compound; symmetry; functional; result
IrOs₃B₄; Pmm2; r²SCAN; unit-cell volume (8 atoms) 83.12 Å³
TiMg₆O₈; Fm-3m; GGA-PBEsol; "cell volume 598.7 Å³; number of formula units Z 4"
Zr₂GdB₆; P6/mmm; r²SCAN; "unit cell volume 98.46 Å³; number of formula units Z 1"
Ni₂₄Fe₃Ge₅; Pm-3m; r²SCAN; cell volume V (Z = 1) 351.7 Å³
Ni2Ga2Si; P3m1; revTPSS; "unit cell volume 64.95 Å³; number of formula units Z 1"
WRbCl₄; P4/mmm; r2SCAN+U+rVV10; "cell volume (Z = 1) 189.8 Å³; volume per atom 31.64 Å³"
AlInZn₂Zr₂; P-6m2; r²SCAN; "cell volume 110.8 Å³; number of formula units Z 1"
RuO2; P42/mnm; CHGNet 0.3.0 (machine-learned potential); "unit cell volume 64.56 Å³; number of atoms in the cell 6"
LaPt4Zn2; I4/mmm; r²SCAN; "volume of the conventional unit cell 243.6 Å³; number of atoms in the cell 14; volume per atom 17.40 Å³"
Rb₃K₃H₄F₂; C2; BLYP+D3; "unit cell volume (24 atoms) 569.9 Å³; volume per atom 23.75 Å³"
antiperovskite SnCa₃O; -; r²SCAN; unit cell volume (5 atoms) 112.4 Å³
Nb₂Mg₂CaBaN₆; Pmmn; r²SCAN; "unit cell volume 339.8 Å³; number of atoms in the cell 24"
USi3; Pm-3m; GGA-PBEsol; "unit cell volume 63.27 Å³; number of atoms in the cell 4"
trirutile-type magnesium tantalate; -; r²SCAN; "unit cell volume 205.2 Å³; number of formula units Z 2"
BTGS (Ba₃Ga₃TaSi₂O₁₄); P321; r²SCAN; unit cell volume (Z = 1) 328.0 Å³
macedonite (PTO); -; PET-OMAD-S (machine-learned potential); volume of the unit cell (5 atoms) 63.20 Å³
Cu2CdGeS2Te2; P1; MACE-MPA-0 (machine-learned potential); unit cell volume (8 atoms) 198.4 Å³
CdSbS2Cl; C2/m; MACE-MPA-0 (machine-learned potential); volume of the conventional unit cell (Z = 4) 507.9 Å³
Ni₂Pt₂MoSi₄; P3m1; MACE-MPA-0 (machine-learned potential); "volume of the unit cell 135.8 Å³; number of atoms in the cell 9; volume per atom 15.09 Å³"
SrB₂F₈; P-3m1; r2SCAN+rVV10; "volume of the unit cell (Z = 1) 135.6 Å³; volume per atom 12.33 Å³"
CsCl-type CsH; Pm-3m; r²SCAN; "volume of the conventional unit cell (2 atoms) 55.48 Å³; volume per atom 27.74 Å³"
Co3Si; Cmcm; PET-OMat-S (machine-learned potential); volume of the unit cell (Z = 4) 171.4 Å³
MoSnLi₂O₆; R3; CHGNet 0.3.0 (machine-learned potential); "unit-cell volume (hexagonal axes, Z = 3) 354.4 Å³; volume per atom 11.81 Å³"
ScAuO₂; R-3m; r²SCAN; unit cell volume (hexagonal axes, 12 atoms) 165.6 Å³
KMgAs; P63mc; GGA-PBEsol; unit cell volume (Z = 2) 194.2 Å³
Ga₂MgAg₂Y₂; C2/m; r2SCAN+D3(BJ)-ATM+SOC; volume of the unit cell (14 atoms) 292.3 Å³
zincblende SnGe; -; GGA-PBE; volume of the conventional unit cell (8 atoms) 240.0 Å³
NiFe; Pm-3m; GGA-PBEsol; unit cell volume (2 atoms) 22.11 Å³
Al₃₅EuON₃₅; P3m1; PBE0; unit-cell volume (Z = 1) 761.8 Å³
Ag₂LiPS₄; I-42m; optB88-vdW; "unit cell volume 346.6 Å³; number of formula units Z 2"
Al₂NP; R-3m; PET-OMat-S (machine-learned potential); cell volume V (hexagonal axes, 12 atoms) 143.9 Å³
2H-MoSe2; P63/mmc; r2SCAN+D4; cell volume (Z = 2) 124.7 Å³